Calculated properties

1. orthorhombic Y$_2$ScNi (Pnma, orthorhombic): DFT-r2SCAN free-carrier plasma energy without interband screening 1.77 eV, lowest unscreened intraband plasma energy over electric-field directions 1.54 eV, ħω of the lowest plasmon 12.35 eV, solar energy absorption of an opaque layer 44 %, light transmittance τ$_v$ of a 10 nm layer 26 %, hyperbolic bandwidth 0.00 eV
2. trigonal InGa$_5$PSb$_5$ (P3m1, trigonal): PET-OMat-S (machine-learned potential) bulk modulus B$_0$ 44 GPa
3. orthorhombic TaZr$_2$W$_2$Mo (Amm2, orthorhombic): DFT (LDA) cell volume per atom 17.2 Å^3/atom
4. Cu$_6$Sn$_5$ (110) covered by TiC (100): r2SCAN+rVV10 work of separation (WoS) 1.86 J/m^2, d$_{min}$ (film–substrate) 1.92 Å, ΔΦ (TiC relative to Cu$_6$Sn$_5$) 0.0907 eV
5. GaTe (20$\bar{1}$) covered by NiAl (110): r2SCAN+rVV10 d$_{min}$ (film–substrate) 2.55 Å, interfacial dipole shift 0.69 eV
6. orthorhombic NiScGaO$_4$ (Imma, orthorhombic): r2SCAN+U u$_{rms}$(Ga) along a at 298 K 0.059 Å, rms displacement of Ga along the b axis at 298 K 0.062 Å, rms displacement of Ga along c at 298 K 0.062 Å, u$_{rms}$(O) along a at 298 K 0.069 Å, rms displacement of O along the b axis at 298 K 0.069 Å, rms displacement of O along c at 298 K 0.070 Å
7. monoclinic KTlAgCl$_3$ (P2$_1$/m, monoclinic): r2SCAN+rVV10 heat of formation -1.35 eV per atom
8. TaNbCo2Si2 (P-4m2), -0.75% biaxial strain in the (001) plane: DFT-PBEsol lowest Γ-point phonon frequency excluding acoustic modes (imaginary reported as negative) 150.5 cm⁻¹
9. monoclinic LaNb$_3$O$_9$ (C2, monoclinic): DFT-r2SCAN (remark: signs depend on the cell's orientation) r$_{52}$ 1.70 pm/V, r$_{41}$ -1.35 pm/V
10. C24H36N2O4S2 (P-1): DFT-HSE06 computed band gap 4.76 eV
11. amorphous Si65Sr20B15 oxynitride with 47% N: r2SCAN+rVV10 (remark: a learned potential made the glass) mean Born charge of B 1.88 e, mean Born charge of N -2.18 e, mean Born charge of O -1.87 e, mean Born charge of Si 3.14 e, mean Born charge of Sr 2.47 e
12. Pb2LaBiO6 (C2/m): DFT-PBEsol (remark: doubtful: two programs disagree under PBEsol) transverse elastic wave velocity in the polycrystal 2.075 km s⁻¹, Debye temperature from elastic constants 273.0 K
13. monoclinic Sr$_2$Ir$_2$Sn (C2/c, monoclinic): DFT-r2SCAN free-carrier plasma energy without interband screening 1.71 eV, lowest unscreened intraband plasma energy over electric-field directions 1.27 eV, ħω of the lowest plasmon 11.89 eV, solar energy absorption of an opaque layer 53 %, light transmittance τ$_v$ of a 10 nm layer 28 %, hyperbolic bandwidth 0.00 eV
14. Hf6NiSn2 (P-62m): DFT-r2SCAN cell volume per atom 20.6 Å^3/atom
15. monoclinic RbCuHfTe$_3$ (P2$_1$/m, monoclinic): r2SCAN+rVV10 d$_{NN}$(Cu–Te) 2.61 Å, d$_{NN}$(Hf–Te) 2.79 Å, d$_{NN}$(Rb–Te) 3.58 Å
16. tetragonal SrIr$_4$Ge$_2$ (P4$_2$/mnm, tetragonal): DFT-r2SCAN net magnetization 0.00 μB/atom